DFT results

Within r2SCAN+rVV10, tetragonal Cu$_2$ZnSiTe$_4$(001)/tetragonal ZrO$_2$(001) is found to have an ideal work of separation of 0.52 J/m2, a shortest nearest-neighbour distance across the interface of 1.95 Å and an interface dipole (ID) of 0.46 eV. Within GGA-PBEsol, Tl$_2$PdSe$_2$ (#71) (on the lattice of K2PdSe2) is found to have a density of electronic states g(E) within roughly 0.2 eV on either side of the Fermi level of 0.153 states/eV per atom.